| compound | space group | theory | γ [mJ/(mol K²)] |
|---|---|---|---|
| Al2Cr2V3 | R-3m | PBEsol+DMFT | 38.164 |
| PdCrMo2N | P4/mmm | PBEsol+DMFT | 16.550 |